cubic Ba2 P1 in #225 was studied in TM, where its unit-cell volume (12 atoms) equals 440.8 Å³ and its volume per atom equals 36.73 Å³. Within PET-MAD-S 1.6+D3(BJ) (machine-learned potential), tetragonal Cs2 H4 Zn1 in #139 is found to have a unit-cell volume (Z = 2) of 243.1 Å³. orthorhombic Ba1 Ca1 N1 Sb1 Sr1 in #47 was studied in r2SCAN+D3(BJ)-ATM, where its unit-cell volume equals 139.6 Å³ and its number of atoms in the cell equals 5. Within r2SCAN+rVV10, monoclinic As5 Bi1 Y6 in #12 is found to have a unit-cell volume (24 atoms) of 612.0 Å³ and a volume per atom of 25.50 Å³. Within r2SCAN meta-GGA, spinel Y2CdS4 is found to have a unit-cell volume of 1424 Å³, a number of atoms in the cell of 56 and a volume per atom of 25.42 Å³. Within DFT (PBEsol), tetragonal I6 In1 Se1 Tl1 in #82 is found to have a unit-cell volume of 644.8 Å³ and a number of atoms in the cell of 18. Within r2SCAN+rVV10, Al(SO4)F in P-1 is found to have a unit-cell volume of 149.7 Å³ and a number of atoms in the cell of 14. Within r2SCAN+rVV10, MgSb2Se4 in Fd-3m is found to have a unit-cell volume of 1566 Å³, a number of formula units Z of 8 and a volume per atom of 27.97 Å³. Within MACE-MPA-0 (machine-learned potential), La2Rh4FeAs3 in P-4m2 is found to have a unit-cell volume (10 atoms) of 184.5 Å³. Within r2SCAN meta-GGA, SrSn in Cmcm is found to have a unit-cell volume (16 atoms) of 558.4 Å³. Na2CaSbH in P4/mmm was studied in r2SCAN meta-GGA, where its unit-cell volume equals 108.2 Å³ and its number of formula units Z equals 1. Within PET-OMat-S (machine-learned potential), cubic Mo1 Nb1 in #221 is found to have a unit-cell volume (2 atoms) of 33.85 Å³. Ti2CoCu in P4/mmm was studied in DFT (PBE), where its unit-cell volume equals 55.59 Å³ and its number of atoms in the cell equals 4. Within HSE06 hybrid DFT, Li3MgO in R-3m is found to have a unit-cell volume (hexagonal axes) of 206.1 Å³ and a number of formula units Z of 3. hexagonal B1 C1 K1 in #194 was studied in HSE06 hybrid DFT, where its unit-cell volume equals 68.85 Å³, its number of formula units Z equals 2 and its volume per atom equals 11.48 Å³. Within DFT (PBEsol), orthorhombic Cs1 Pd1 Rb1 S2 in #44 is found to have a unit-cell volume of 268.9 Å³ and a number of formula units Z of 2.